DFT results

Calculations on mercury(II) metavanadate (HgV2O6) (space group C2/m) with DFT-r2SCAN yield a max. Brillouin FOM (n⁷p²/ρv) of 2847.4 10⁻⁹ m² s/kg.
Calculations on cesium iodate (CsIO3) (space group Pmn21) with r²SCAN+rVV10 yield a max. Brillouin FOM (n⁷p²/ρv) of 854.3 10⁻⁹ m² s/kg, a pressure dependence of the mean index of refraction d⟨n⟩/dP of 37.91 10⁻³ per GPa, a maximum stress-optic constant C of 46.2 per TPa and a largest longitudinal-mode acousto-optic figure of merit of 104.87 10⁻¹⁵ s³/kg.